First-principles data

When C<sub>15</sub>H<sub>12</sub>N<sub>4</sub>O (space group P-1) is calculated with r2SCAN+rVV10, the n(C 2p) per atom summed over filled states is 2.7, the barycentre of the filled part of the C 2p band referenced to the valence band edge E<sub>v</sub> is -5.10 eV, the n(H 1s) per atom summed over filled states is 0.7, the barycentre of the filled part of the H 1s band referenced to the valence band edge E<sub>v</sub> is -5.73 eV, the n(O 2p) per atom summed over filled states is 4.1 and the barycentre of the filled part of the O 2p band referenced to the valence band edge E<sub>v</sub> is -4.79 eV.

We ran GGA-PBEsol on Zr<sub>3</sub>Mo<sub>3</sub>C<sub>4</sub> (space group C2) and found that its ρ(300 K) is 92.9 μΩ-cm.

When KBaSb (space group P6<sub>3</sub>/mmc) is calculated with GGA-PBEsol, the theoretical band-gap energy is 0.24 eV.

When PbGeS<sub>3</sub> (space group P2<sub>1</sub>/c) is calculated with HSE, the theoretical band-gap energy is 2.70 eV. Measurements on it find a band gap of 2.57 eV (monoclinic).

When Fe<sub>3</sub>W on top of silica is calculated with r²SCAN (remark: a learned potential made the glass), the effective work function is 4.262 eV and the workfunction of the detached gate metal is 4.147 eV.

When YPb<sub>2</sub>SbO<sub>6</sub> (space group C2/m) is calculated with HSE, the shortest O nearest-neighbour distance is 1.970 Å and the maximum first-shell bond length around oxygen is 2.249 Å.

We ran r2SCAN+U on Li<sub>2</sub>CoGeO<sub>4</sub> (space group Pc) and found that its shear modulus G is 42 GPa and its tensile modulus is 109 GPa.

When a neutral silicon vacancy in Y<sub>4</sub>SiSe<sub>3</sub> (space group I4/mmm) (under silicon-rich conditions) is calculated with r²SCAN, the formation energy E<sub>f</sub> is 2.86 eV.

We ran GGA-PBEsol on Nb<sub>8</sub>Ni<sub>3</sub>Ru (space group C2/m) ((001)-plane biaxial strain: -3%) and found that its lowest zone-center optical phonon frequency (negative if imaginary) is 79.19 cm⁻¹.

We ran r2SCAN + SOC on hole carriers in Cu<sub>3</sub>PO<sub>4</sub> (space group P-43m) (remark: The undoped crystal's own electrons and holes change the coefficient by 10 μV/K or more up to 10²¹ per cm³ at 300 K, up to 10²¹ at 600 K and up to 10²¹ at 900 K, and the second set's often at heavier doping and lower temperature too. Those values, of which some even have their sign reversed, hang on the overlap, and on giving electrons and holes the same relaxation time. r2SCAN can close a real gap. HSE06 gives these bands a gap of 1.15 eV) and found that its thermopower at 900 K for a doping level of 1e+18 cm⁻³ is -20 μV K⁻¹, its thermopower at 900 K for a doping level of 1e+19 cm⁻³ is -20 μV K⁻¹, its thermopower at 900 K for a doping level of 1e+20 cm⁻³ is -17 μV K⁻¹ and its thermopower at 900 K for a doping level of 1e+21 cm⁻³ is 12 μV K⁻¹.

When YRuRhSn (space group F-43m) is calculated with r²SCAN, the L* (CIELAB colour) is 71, the redness (a*) is 4, the b* (CIELAB color) is -3 and the metric chroma C*<sub>ab</sub> is 5.

When α-Li<sub>7</sub>VN<sub>4</sub> (T = 600 K) is calculated with r²SCAN, the median mean free path (MFP) of heat-conducting phonons is 2.8 nm, the median v<sub>g</sub> of heat-carrying phonons is 4.9 km s⁻¹ and the median phonon lifetime (heat-carrying modes) is 0.55 ps.